Calculated properties

formula & symmetry & case & functional & r²SCAN+U emission energy Eem of Mn²⁺ [eV] \\
\hline
CaY2S4 & Pnma & - & r2SCAN+U, scaled to measurement & 2.15 \\
KCa7GaSn6Te7O42 & P3 & ion: Mn2+ & r2SCAN+U, scaled to measurement & 2.53 \\